First-principles data

formula, symmetry, system, functional, remark, result
GaAs, -, molybdenum interstitial, r2SCAN with HSE06 band edges, -, full width at half maximum of the emission band at 300 K for hole capture at charge 0 0.23 eV
alpha-SrAl2O4, -, "chromium atom occupying an aluminum lattice site, site 2a at 0.22 0.32 0.71", r2SCAN with HSE06 band edges, -, full width at half maximum of the emission band at 300 K for hole capture at charge 0 0.83 eV
LaSiBO5, P31, "N on O's site, site 3a at 0.33 0.14 0.31", r2SCAN with HSE06 band edges, -, "PL FWHM (300 K, electron capture, initial charge 0) 0.78 eV"
Li2In2SiSe6, Cc, "Mg on In's site, site 4a at 0.02 0.4 0.31", r2SCAN+rVV10 with HSE06 band edges, -, "PL FWHM (300 K, electron capture, initial charge 0) 0.48 eV"
BaCaO2, No. 62, "nitrogen atom occupying an oxygen lattice site, site 4c at 0.22 0.25 0.48", r2SCAN with HSE06 band edges, -, full width at half maximum of the emission band at 300 K for hole capture at charge -1 0.51 eV
La2CuGaSe5, No. 36, gallium antisite on the copper site, r2SCAN+rVV10 with HSE06 band edges, further charges may be stable, full width at half maximum of the emission band at 300 K for hole capture at charge +1 0.30 eV